FrNaHgS2 [#119]
functional: DFT-PBEsol
unit-cell volume: 275.9 Å³
number of formula units Z: 2

NaAs4O6Cl [P6/mmm]
functional: r2SCAN+rVV10
unit-cell volume: 202.4 Å³
number of formula units Z: 1

Y2SbSe [#166]
functional: DFT-HSE06
unit-cell volume (hexagonal axes, Z = 3): 319.2 Å³

YInS2 [#160]
functional: vdW-DF3-opt2
unit-cell volume (hexagonal axes): 305.1 Å³
number of formula units Z: 3

manganese aluminium boride MAB phase
functional: DFT-PBEsol
unit-cell volume (Z = 2): 88.37 Å³

h-boron nitride
functional: DFT (LDA)
unit-cell volume (4 atoms): 35.00 Å³
volume per atom: 8.749 Å³

CoSn [#194]
functional: DFT-HSE06
unit-cell volume (Z = 2): 65.64 Å³
volume per atom: 16.41 Å³

TiMoSi [#129]
functional: HISS
unit-cell volume: 90.63 Å³
number of atoms in the cell: 6
volume per atom: 15.11 Å³

ringwoodite (dimagnesium silicate)
functional: PET-OMAD-S (machine-learned potential)
unit-cell volume (Z = 8): 528.8 Å³
volume per atom: 9.443 Å³

BiPo5Te4 [#166]
functional: r2SCAN+rVV10
unit-cell volume (hexagonal axes, 30 atoms): 1038 Å³
volume per atom: 34.61 Å³

Mg7Zn8AlOF31 [#35]
functional: r2SCAN+rVV10
unit-cell volume: 1054 Å³
number of formula units Z: 2

AlB2-type niobium diboride [#191]
functional: DFT-PBE
unit-cell volume (3 atoms): 27.85 Å³
volume per atom: 9.282 Å³

La2ScAlO6 [#124]
functional: DFT-PBEsol
unit-cell volume: 237.6 Å³
number of formula units Z: 2

delafossite silver indium oxide [#166]
functional: revPBE
unit-cell volume (hexagonal axes, Z = 3): 188.8 Å³
volume per atom: 15.73 Å³

BiHg3TeS3Br [#186]
functional: r2SCAN+rVV10
unit-cell volume: 505.1 Å³
number of atoms in the cell: 18

Ni2GeSi [#25]
functional: DFT-PBE
unit-cell volume: 55.17 Å³
number of formula units Z: 1
volume per atom: 13.79 Å³

SrCu2O2 [#141]
functional: DFT (LDA)
unit-cell volume: 274.0 Å³
number of atoms in the cell: 20

Ti4NbC4N [#44]
functional: DFT-r2SCAN
unit-cell volume: 204.8 Å³
number of formula units Z: 2

Ba2NaLiTe2F2 [#115]
functional: DFT-r2SCAN
unit-cell volume: 210.4 Å³
number of formula units Z: 1

Zr2FeIr2CoAl2 [P-4m2]
functional: DFT-PBEsol
unit-cell volume: 117.0 Å³
number of formula units Z: 1

Ba2IrSiC6 [P-6m2]
functional: DFT-r2SCAN
unit-cell volume (Z = 1): 161.1 Å³

Ni5Sn2 [#123]
functional: MACE-MPA-0 (machine-learned potential)
unit-cell volume (7 atoms): 101.0 Å³

VNbC2 [#166]
functional: r2SCAN-L
unit-cell volume (hexagonal axes): 122.1 Å³
number of atoms in the cell: 12

Ra2MgReO6 [#225]
functional: DFT-r2SCAN
unit-cell volume: 554.0 Å³
number of formula units Z: 4

Pb2TeS [P4/mmm]
functional: PET-OMat-S (machine-learned potential)
unit-cell volume (4 atoms): 126.2 Å³

MgPb2Se3 [#164]
functional: DFT-r2SCAN
unit-cell volume (6 atoms): 158.6 Å³

paraelectric LN [#167]
functional: PW91
unit-cell volume (hexagonal axes): 328.3 Å³
number of formula units Z: 6

Mg2LaTaO6 [#148]
functional: DFT-PBEsol
unit-cell volume (hexagonal axes, 30 atoms): 383.1 Å³
volume per atom: 12.77 Å³

cubic rubidium sulphide
functional: DFT-r2SCAN
unit-cell volume (Z = 4): 469.6 Å³

CdPb3S3Se [#160]
functional: r2SCAN+rVV10
unit-cell volume (hexagonal axes, Z = 3): 771.5 Å³
volume per atom: 32.14 Å³

Co3NiS8 [#12]
functional: rVV10
unit-cell volume (24 atoms): 379.6 Å³
volume per atom: 15.81 Å³

Na2K2ZnBi2 [R-3m]
functional: DFT-PBEsol
unit-cell volume (hexagonal axes, Z = 3): 820.5 Å³